Computed values

| Compound | Space group | Case | Method | Result |
|---|---|---|---|---|
| cubic CmO2 | Fm-3m, No. 225 | - | r2SCAN meta-GGA | Voigt–Reuss–Hill shear modulus 57.05 GPa; Young's modulus E in the Hill approximation 154.4 GPa; elastic modulus C11 314.0 GPa; elastic modulus C12 105.9 GPa; elastic modulus C44 37.26 GPa; maximum site-projected spin moment 5.960 μ_B |
| film of tetragonal CuInTe2(110) on trigonal Te(10-10) | - | - | r²SCAN+rVV10 | work of separation 0.48 J m-2; closest atomic contact across the interface 2.63 angstrom; interface dipole 0.36 eV |
| Zr2AsTe2 | R-3m | - | r2SCAN meta-GGA | shear modulus 22 GPa; Young modulus 53 GPa |
| triclinic V2O3F3 | P1, No. 1 | - | r²SCAN+U | bulk-to-shear modulus ratio 0.69; longitudinal speed of sound 5.31 km s⁻¹; shear sound velocity 3.73 km s⁻¹; mean sound speed 4.05 km s⁻¹; T_Debye 522 K; theoretical minimum κL 1.3 W/m·K |
| trigonal potassium cerium copper phosphide (KCeCu2P2) | P-3m1, No. 164 | - | r2SCAN meta-GGA | Ce 5d projected DOS at the Fermi level (states/eV per Ce atom) 0.16; Ce 4f projected DOS at the Fermi level (states/eV per Ce atom) 1.39; Cu 3d projected DOS at the Fermi level (states/eV per Cu atom) 0.028; P 3p projected DOS at the Fermi level (states/eV per P atom) 0.047 |
| monoclinic CuK2AsCl6 | C2, No. 5 | - | r²SCAN+rVV10 | energy offset between the first and second valence bands 0.53 eV |
| monoclinic GaPO2S2 | C2, No. 5 | - | HSE06 hybrid DFT | electronic contribution to the dielectric constant 3.54; optical refractive index 1.88; optical anisotropy Δn 0.131; R (below Eg) 0.093; αe 12.4 Å³ per formula unit |
| 4H-SiC | P63mc, No. 186 | interstitial palladium diffusion, charge state 0 | r2SCAN meta-GGA | (0 0 1) in-plane migration barrier 0.80 eV; 3D migration energy Em (upper bound) 1.81 eV |